DFT results

- GeBi$_{2}$Te$_{4}$/CdI$_{2}$ heterobilayer: r2SCAN+rVV10 binding energy 11.2 meV/Å², spacing 3.77 Å, interface dipole 0.0696 eV
- PtSTe/InSe heterobilayer: r2SCAN+rVV10 binding energy 13.03 meV/Å², spacing 3.697 Å, interface dipole -0.059 eV
- MoSe$_{2}$/MoSi$_{2}$N$_{4}$ heterobilayer: r2SCAN+rVV10 binding energy 18.9 meV/Å², spacing 3.39 Å, interface dipole 0.146 eV
- WSe2 on CdI2: r2SCAN+rVV10 binding energy 12.7 meV/Å², spacing 3.70 Å, interface dipole 0.0514 eV
- WSeS on BiTeI: r2SCAN+rVV10 binding energy 13.5 meV/Å², spacing 3.52 Å, interface dipole 0.0258 eV
- MoTe2 on ZrSe3: r2SCAN+rVV10 binding energy 17.16 meV/Å², spacing 3.694 Å, interface dipole -0.025 eV
- GaTe/ZrS$_{3}$ heterobilayer: r2SCAN+rVV10 binding energy 14.29 meV/Å², spacing 3.632 Å, interface dipole -0.079 eV
- BiClTe/PtS$_{2}$ heterobilayer: r2SCAN+rVV10 binding energy 12.9 meV/Å², spacing 3.52 Å, interface dipole -0.108 eV
- Mo$_{x}$W$_{1-x}$Se$_{2}$ (x = 0.75)/MoS$_{2}$ heterobilayer: r2SCAN+rVV10 binding energy 17.5 meV/Å², spacing 3.48 Å, interface dipole -0.0425 eV